Calculated properties

When Ti5MoN6 (space group C2/m, no. 12) is calculated with DFT-r2SCAN, the shear modulus of elasticity is 180 GPa, the Young's modulus is 451 GPa, the Poisson ratio (ν) is 0.26, the volumetric mass density is 6.07 g/cm^3, the incompressibility K is 307 GPa and the universal elastic anisotropy index is 0.34. When ordered In0.875Al0.125Sb (space group F-43m, no. 216) is calculated with r²SCAN+rVV10, the shear modulus of elasticity is 23.4 GPa, the Young's modulus is 60.3 GPa, the Poisson ratio (ν) is 0.29, the volumetric mass density is 5.52 g/cm^3, the incompressibility K is 47.3 GPa and the universal elastic anisotropy index is 0.58. We ran DFT-r2SCAN on InAl3As4 (space group P-43m) and found that its shear modulus of elasticity is 40.0 GPa, its Young's modulus is 101 GPa, its Poisson ratio (ν) is 0.26, its volumetric mass density is 4.26 g/cm^3, its incompressibility K is 71.0 GPa and its universal elastic anisotropy index is 0.51. We ran r²SCAN+rVV10 on NH4La(C2O4)2 (space group P2_1/c, no. 14) and found that its shear modulus of elasticity is 16.0 GPa, its Young's modulus is 41.9 GPa, its Poisson ratio (ν) is 0.31, its volumetric mass density is 2.94 g/cm^3, its incompressibility K is 31.3 GPa and its universal elastic anisotropy index is 2.9. When TaNbO5 (space group Cc, no. 9) is calculated with DFT-r2SCAN, the shear modulus of elasticity is 47.0 GPa, the Young's modulus is 124 GPa, the Poisson ratio (ν) is 0.32, the volumetric mass density is 6.45 g/cm^3, the incompressibility K is 97.4 GPa and the universal elastic anisotropy index is 1.1. When Y7PtS5 (space group Cmcm) is calculated with DFT-r2SCAN, the shear modulus of elasticity is 47.1 GPa, the Young's modulus is 120 GPa, the Poisson ratio (ν) is 0.28, the volumetric mass density is 5.54 g/cm^3, the incompressibility K is 89.5 GPa and the universal elastic anisotropy index is 0.35. When Y2W3Si4 (space group P2_1/c, no. 14) is calculated with DFT-r2SCAN, the shear modulus of elasticity is 110 GPa, the Young's modulus is 272 GPa, the Poisson ratio (ν) is 0.24, the volumetric mass density is 9.32 g/cm^3, the incompressibility K is 176 GPa and the universal elastic anisotropy index is 0.09. When MnFeGe (space group P-62m, no. 189) is calculated with DFT-r2SCAN, the shear modulus of elasticity is 58 GPa. We ran DFT-r2SCAN on MnCoRuGe (space group F-43m, no. 216) and found that its shear modulus of elasticity is 91.8 GPa, its Young's modulus is 238 GPa, its Poisson ratio (ν) is 0.30, its volumetric mass density is 9.36 g/cm^3, its incompressibility K is 196 GPa and its universal elastic anisotropy index is 0.70. We ran DFT-r2SCAN on MgTi3N4 (space group Pm-3m, no. 221) and found that its shear modulus of elasticity is 207 GPa and its Young's modulus is 495 GPa. We ran DFT-r2SCAN on CaPdPtGe2 (space group P4/nmm, no. 129) and found that its shear modulus of elasticity is 26.8 GPa, its Young's modulus is 74.3 GPa, its Poisson ratio (ν) is 0.39, its volumetric mass density is 8.60 g/cm^3, its incompressibility K is 110 GPa and its universal elastic anisotropy index is 1.3. We ran r²SCAN+rVV10 on LiGeTe2 (space group P2/m, no. 10) and found that its shear modulus of elasticity is 16 GPa and its Young's modulus is 41 GPa. We ran DFT-PBEsol on LiCuSi (space group Pnma, no. 62) and found that its shear modulus of elasticity is 34 GPa and its Young's modulus is 89 GPa. When Nb4Ni2N (space group Fd-3m, no. 227) is calculated with DFT-r2SCAN, the shear modulus of elasticity is 112 GPa, the Young's modulus is 290 GPa, the Poisson ratio (ν) is 0.29, the volumetric mass density is 8.59 g/cm^3, the incompressibility K is 233 GPa and the universal elastic anisotropy index is 0.00. When Cu2CdSiTe2S2 (space group Fmm2) is calculated with DFT-r2SCAN, the shear modulus of elasticity is 25 GPa and the Young's modulus is 66 GPa. When Sr2RhO4 (space group I4_1/acd, no. 142) is calculated with DFT-r2SCAN, the shear modulus of elasticity is 58.5 GPa, the Young's modulus is 153 GPa, the Poisson ratio (ν) is 0.31, the volumetric mass density is 5.93 g/cm^3, the incompressibility K is 131 GPa and the universal elastic anisotropy index is 0.26. When CuAsF6 (space group P-31c, no. 163) is calculated with DFT-r2SCAN, the shear modulus of elasticity is 11.7 GPa, the Young's modulus is 30.1 GPa, the Poisson ratio (ν) is 0.29, the volumetric mass density is 4.15 g/cm^3, the incompressibility K is 22.4 GPa and the universal elastic anisotropy index is 0.85. When TaMoO5 (space group C2/c, no. 15) is calculated with r²SCAN+U, the shear modulus of elasticity is 92 GPa and the Young's modulus is 240 GPa. We ran DFT-r2SCAN on K2Bi(IO3)5 (space group Aem2, no. 39) and found that its shear modulus of elasticity is 17.8 GPa, its Young's modulus is 45.0 GPa, its Poisson ratio (ν) is 0.27, its volumetric mass density is 4.92 g/cm^3, its incompressibility K is 31.1 GPa and its universal elastic anisotropy index is 0.74. When Ca5MgNi4 (space group C2/m, no. 12) is calculated with DFT-r2SCAN, the shear modulus of elasticity is 13.7 GPa, the Young's modulus is 36.0 GPa, the Poisson ratio (ν) is 0.31, the volumetric mass density is 3.04 g/cm^3, the incompressibility K is 31.0 GPa and the universal elastic anisotropy index is 2.7. When Ag4ZrSe4 (space group I-42m, no. 121) is calculated with r²SCAN+rVV10, the shear modulus of elasticity is 11.2 GPa, the Young's modulus is 31.2 GPa, the Poisson ratio (ν) is 0.39, the volumetric mass density is 6.06 g/cm^3, the incompressibility K is 48.7 GPa and the universal elastic anisotropy index is 1.7. When WP2O7 (space group P2_1, no. 4) is calculated with r²SCAN+U, the shear modulus of elasticity is 34.9 GPa, the Young's modulus is 89.6 GPa, the Poisson ratio (ν) is 0.28, the volumetric mass density is 4.29 g/cm^3, the incompressibility K is 57.8 GPa and the universal elastic anisotropy index is 5.4. When K2(HF)4(HF2)F (space group P2_1/c, no. 14) is calculated with DFT-r2SCAN, the shear modulus of elasticity is 9.2 GPa, the Young's modulus is 24.1 GPa, the Poisson ratio (ν) is 0.30, the volumetric mass density is 2.17 g/cm^3, the incompressibility K is 20.3 GPa and the universal elastic anisotropy index is 0.05. We ran DFT-r2SCAN on Cr2Co21B6 (space group Fm-3m, no. 225) and found that its shear modulus of elasticity is 93 GPa and its Young's modulus is 243 GPa.